Computed values

When monoclinic Hf$_2$PtCu (P2$_1$/m, #11) is calculated with r²SCAN, the plasma energy ħω_p is 3.05 eV, the root-mean-square Fermi velocity is 3.34 ×10⁵ m/s, the product of resistivity and mean free path is 19.0 ×10⁻¹⁶ Ω m², the lowest Drude plasma frequency is 2.58 eV, the maximum plasma frequency is 3.49 eV and the resistivity × MFP along the best axis is 15.7 ×10⁻¹⁶ Ω m². When tetragonal Ti$_8$Bi (I4/mmm, #139) is calculated with r²SCAN, the plasma energy ħω_p is 2.53 eV, the root-mean-square Fermi velocity is 2.11 ×10⁵ m/s, the product of resistivity and mean free path is 17.6 ×10⁻¹⁶ Ω m², the lowest Drude plasma frequency is 2.40 eV, the maximum plasma frequency is 2.60 eV and the resistivity × MFP along the best axis is 17.4 ×10⁻¹⁶ Ω m². We ran r²SCAN on hexagonal Sc$_4$SnSbN$_2$ (P-6m2, #187) and found that its plasma energy ħω_p is 4.22 eV, its root-mean-square Fermi velocity is 4.62 ×10⁵ m/s, its product of resistivity and mean free path is 14.4 ×10⁻¹⁶ Ω m², its lowest Drude plasma frequency is 2.13 eV, its maximum plasma frequency is 4.95 eV and its resistivity × MFP along the best axis is 11.0 ×10⁻¹⁶ Ω m². We ran r²SCAN on monoclinic CaAuIn$_3$ (P2$_1$/m, #11) and found that its plasma energy ħω_p is 4.44 eV, its root-mean-square Fermi velocity is 7.62 ×10⁵ m/s, its product of resistivity and mean free path is 20.5 ×10⁻¹⁶ Ω m², its lowest Drude plasma frequency is 3.68 eV, its maximum plasma frequency is 4.93 eV and its resistivity × MFP along the best axis is 17.5 ×10⁻¹⁶ Ω m².